First-principles data

orthorhombic Al4PtRu3 (Pmmm) by HSE06 → unit cell volume (Z = 1) 106.5 Å³
fcc platinum by PBE → unit cell volume 62.29 Å³, number of atoms in the cell 4, volume per atom 15.57 Å³
AgHg2Te2I (Cmc21) by r2SCAN → unit-cell volume (Z = 4) 861.4 Å³
orthorhombic CsF7LuSc (Amm2) by SevenNet-0 (machine-learned potential) → volume of the unit cell 325.1 Å³, number of atoms in the cell 20, volume per atom 16.26 Å³
TaFeIrGa (F-43m) by r2SCAN → unit-cell volume (Z = 4) 229.3 Å³
SeO2 (Ama2) by r2SCAN → conventional cell volume (12 atoms) 177.0 Å³
CdZn3O4 (R3m) by PBEsol → unit cell volume (hexagonal axes) 307.9 Å³, number of atoms in the cell 24
orthorhombic AlMoNiW5 (Pmm2) by EAM (force field) → unit-cell volume (Z = 1) 129.0 Å³
C15 HoRh2 by optB86b-vdW → unit cell volume (24 atoms) 414.7 Å³
hexagonal Pt6Si2Sn (P-62m) by PBEsol → volume of the unit cell 139.4 Å³, number of atoms in the cell 9
Fr2Co3S4 (Ibam) by r2SCAN+rVV10 → cell volume (Z = 4) 889.9 Å³, volume per atom 24.72 Å³
tetragonal LuMgPb (I4/mmm) by r2SCAN → unit cell volume (12 atoms) 302.0 Å³
tetragonal BiCa4OP (I4mm) by r2SCAN → unit cell volume 343.0 Å³, number of formula units Z 2, volume per atom 24.50 Å³
hexagonal BGeTa2 (P63/mmc) by r2SCAN → volume of the conventional unit cell 117.4 Å³, number of atoms in the cell 8, volume per atom 14.67 Å³
monoclinic As2Fe2O7 (C2/m) by PBE+U → unit cell volume 281.4 Å³, number of formula units Z 2
tetragonal In2Te3Yb (I4/mmm) by r2SCAN → volume of the conventional unit cell 375.5 Å³, number of atoms in the cell 12
monoclinic AsK3Se11Ta2 (Cc) by r2SCAN+D4 → cell volume V (Z = 4) 1908 Å³, volume per atom 28.06 Å³
rhombohedral Ag5Al9Pd (R3) by r2SCAN → volume of the unit cell (hexagonal axes, 45 atoms) 777.7 Å³
orthorhombic HfSc2Se4 (Cmmm) by r2SCAN → cell volume V (Z = 2) 314.6 Å³
In5GaAs2Sb4 (C2) by PBEsol → cell volume V (Z = 2) 751.5 Å³
tetragonal Ni4OSe3 (I-42m) by PBEsol (remark: doubtful: it relaxed to a cell whose proportions differ from the given one's by over 8%) → unit cell volume (16 atoms) 239.3 Å³
orthorhombic F3KO2W (Imma) by r2SCAN → unit cell volume 453.9 Å³, number of formula units Z 4
CrNi3 (Pmmm) by LDA → cell volume (4 atoms) 40.33 Å³
rhombohedral Bi2Se2SnTe2 (R3m) by rVV10 → volume of the conventional unit cell (hexagonal axes, Z = 3) 686.3 Å³
orthorhombic In2NSb (Pmc21) by r2SCAN-L → cell volume 192.6 Å³, number of atoms in the cell 8
Cs2CoO3 (C2/m) by r2SCAN+U → unit cell volume (24 atoms) 576.5 Å³
orthorhombic O6PuRbRu (Imma) by r2SCAN+U → conventional cell volume (Z = 4) 579.2 Å³
tetragonal AlCuSe4Si (I-4) by r2SCAN+rVV10 → unit-cell volume 319.2 Å³, number of formula units Z 2, volume per atom 22.80 Å³
bcc lanthanum by rSCAN → volume of the conventional unit cell (2 atoms) 76.70 Å³
tetragonal CoGa2Ru (P4/mmm) by PET-OMat-S (machine-learned potential) → conventional cell volume 51.99 Å³, number of atoms in the cell 4
monoclinic ordered Cs0.25Rb0.75O (C2) by PBEsol → unit cell volume 362.7 Å³, number of atoms in the cell 16
SrYF5 (C2/c) by r2SCAN → unit cell volume (Z = 4) 380.2 Å³, volume per atom 13.58 Å³